We ran r²SCAN+U+rVV10 on Cr₂F₅ (space group C2/c) and found that its density is 3.80 g/cm³ and its energy above competing phases is 20 meV/atom.

We ran GFN1-xTB (tight binding) on cubic BAs (-1.5% isotropic strain within the (001) plane) and found that its hole mass (harmonic mean over directions) is 0.201 m_e, its energy relative to the unstrained cell is 6.135 meV/atom and its mean in-plane stress, positive in tension is -5.130 GPa.

We ran Boltzmann equation in PET-MAD, on a structure that the potential relaxed and DFT didn't on CsRbYF₅ (space group C222₁) (temperature: 200) and found that its mean lattice thermal conductivity at 200 K by the Boltzmann equation in a learned potential is 0.73 W/(m K), its lattice thermal conductivity in its best direction at 200 K by the Boltzmann equation in a learned potential is 1.02 W/(m K), its lattice thermal conductivity in its worst direction at 200 K by the Boltzmann equation in a learned potential is 0.55 W/(m K), its ratio of the best direction's lattice thermal conductivity to the worst's at 200 K by the Boltzmann equation in a learned potential is 1.87, its mean lattice thermal conductivity with one isotope of each element at 200 K by the Boltzmann equation in a learned potential is 0.73 W/(m K) and its mean width of the phonons, as a share of their frequency, at 200 K by the Boltzmann equation in a learned potential is 5.9 %.

When PbF₃ (space group R3̄) is calculated with r2SCAN meta-GGA, the density is 7.92 g/cm³, the energy above competing phases is 29 meV/atom and the cohesive energy is 3.65 eV/atom.

We ran r²SCAN+rVV10 on LaThTe (space group I4/mmm) and found that its magnetic moment is 0.00 μB per atom.

When CoTeBr (space group C2/m) is calculated with r²SCAN+rVV10, the calculated least direct gap is 0.88 eV.

When Rb₂LiAlF₆ (space group R3̄m) is calculated with the Bethe-Salpeter equation for an X-ray absorption spectrum (on r²SCAN's bands), the cross-section at the first peak of the Li K edge by the Bethe-Salpeter equation is 19.8 Mb.

We ran HSE06@PBE on InGaAsP (space group Cm) (-3% biaxial strain in the (010) plane) and found that its calculated band gap is 0.85 eV.

When Cu₂InAlO₄ (space group R3̄m) is calculated with PET-OMat-S+D3(BJ) (machine-learned potential), the elastic constant C44 is 18.41 GPa, the Poisson's ratio (Hill average) is 0.365, the longitudinal speed of sound in a polycrystal is 5.894 km/s, the transverse speed of sound in a polycrystal is 2.719 km/s and the elastic Debye temperature is 399.9 K.

When Ba₄TeS₃ (space group Pm3̄m) is calculated with GGA-PBE, the formation energy is -1.96 eV per atom.

We ran GGA-PBEsol on alpha-Ga (shear strain of +1.8% between the [010] and [001] directions) and found that its electron-phonon coupling constant λ is 0.426 and its electrons' mean free path at 300 K is 12.98 nm. Experiment gives unstrained Ga (Cmce) an electron–phonon coupling constant of 0.4.

When Pd₃Si (space group I4/mcm) (wavelength: 633, thickness: 10) is calculated with PBEsol, from the optical spectrum, the plasma energy of the free electrons is 2.71 eV.

When CdP2O6 (space group P-31m) (on the lattice of CdAs2O6) is calculated with r2SCAN meta-GGA, the calculated smallest direct gap is 3.351 eV.

When NaY₃Bi₂Te₂ (space group R3̄m) is calculated with GGA-PBEsol, the formation energy is -1.14 eV per atom.

We ran r²SCAN+rVV10 on In₂Te₃ (space group Cc) and found that its density is 5.63 g/cm³, its energy above competing phases is 7 meV/atom and its cohesive energy is 2.97 eV/atom. Experiment gives In2Te3 (F-43m) a cohesive energy of 2.72 eV per atom (heats of formation). Experiment gives In2Te3 (sphalerite, F-43m) a density of 5.8 g/cm³ (high-temperature form).

When ThTaN₃ (space group Pnma) is calculated with r2SCAN meta-GGA, the density is 11.54 g/cm³, the energy above competing phases is -174 meV/atom and the cohesive energy is 7.36 eV/atom.

When LiSb₃O₄Cl₂ (space group Amm2) is calculated with r²SCAN+rVV10, the density is 5.20 g/cm³, the energy above competing phases is 12 meV/atom and the cohesive energy is 3.95 eV/atom.

When nitronium nitrate (N₂O₅) is calculated with r²SCAN+rVV10, the density is 2.27 g/cm³, the energy above competing phases is 32 meV/atom and the cohesive energy is 3.58 eV/atom. Experiment gives it a density of 2.05 g/cm³ (hexagonal, 288 K).

When hcp Cd (pressurized to 1 GPa) is calculated with PET-OMat-S (machine-learned potential), the lowest optical phonon at the zone centre (negative if imaginary) is 35.18 cm⁻¹.

When BaCdOSe (space group P63mc) is calculated with r²SCAN+rVV10, the volume is 25.0 Å³ per atom.

When Th(PO₂Cl₂)(PO₄) (space group P2₁/c) is calculated with r²SCAN+rVV10, the bulk modulus is 39 GPa.

We ran r2SCAN meta-GGA on BaSeO₃ (space group R3m) and found that its formation energy is -1.98 eV per atom. As measured, BaSeO3 (P21/m) has a formation enthalpy of -1040.6 kJ/mol (single crystal, 298 K).

When Re3S2Br5 (space group I-4) is calculated with GGA-PBE, the density is 4.42 g/cm³, the energy above competing phases is 4 meV/atom and the cohesive energy is 4.12 eV/atom.

We ran GGA-PBE on the (10-10) surface of Al6SbP2As3 (space group P31m) (18.1 Å film) and found that its surface ionization energy is 5.24 eV.